First-principles data

We ran r2SCAN on a neutral oxygen vacancy in V₄Mg₂KSi₈O₂₄ (C2/m) and found that its M_tot(with vacancy) − M_tot(pristine) is 1.6 Bohr magnetons.
We ran r2SCAN+rVV10 on a neutral silver vacancy in AgLaTe₂ (P2/m) and found that its M_tot(with vacancy) − M_tot(pristine) is 0.00 Bohr magnetons.
When a neutral oxygen vacancy in NbTiBiO₆ (P1) is calculated with r2SCAN+U, the M_tot(with vacancy) − M_tot(pristine) is 0.00 Bohr magnetons.
When a neutral Sb vacancy in Ho6RhSb2 (P-62m) is calculated with r2SCAN+rVV10 (remark: 4f moments left out), the M_tot(with vacancy) − M_tot(pristine) is -1.9 Bohr magnetons.
We ran r2SCAN+rVV10 on a neutral Te vacancy in InAsTe3 (P21/m) and found that its M_tot(with vacancy) − M_tot(pristine) is 0.00 Bohr magnetons.
We ran r2SCAN on a neutral aluminum vacancy in Al₄Hf₁₂C₉ (P3̄1m) and found that its M_tot(with vacancy) − M_tot(pristine) is 0.00 Bohr magnetons.
When a neutral sulfur vacancy in Au₂SbS₂ (C2/m) is calculated with r2SCAN+rVV10, the M_tot(with vacancy) − M_tot(pristine) is 0.00 Bohr magnetons.